First-principles data

BaPtC2 in P4/nmm, tetragonal; r2SCAN+rVV10; conventional cell volume: 177.0 Å³; number of formula units Z: 2
Ba3Pd3Zn3GaSi2 in Cm, monoclinic; PET-OMAD-S (machine-learned potential); conventional cell volume (Z = 2): 555.2 Å³; volume per atom: 23.13 Å³